Simulation summary

According to spin-polarised G0W0@r²SCAN (with PBE+U's spin-orbit coupling added), Sr2MnO4 (space group I4/mmm) (start: r²SCAN) has a r2SCAN+G0W0 band gap with SOC of 2.56 eV, an exchange splitting of the conduction band edge from G0W0 on top of r2SCAN including spin-orbit coupling of 0.00 eV and a r2SCAN+G0W0+SOC separation between the conduction band edge and the lowest unoccupied d state of 0.00 eV.
At the spin-polarised G0W0@r²SCAN (with PBEsol+U's spin-orbit coupling added) level, alpha-FeSO4 (space group Cmcm) (start: r²SCAN) shows a r2SCAN+G0W0 band gap with SOC of 3.91 eV, an exchange splitting of the conduction band edge from G0W0 on top of r2SCAN including spin-orbit coupling of 0.00 eV and a r2SCAN+G0W0+SOC separation between the conduction band edge and the lowest unoccupied d state of 0.00 eV.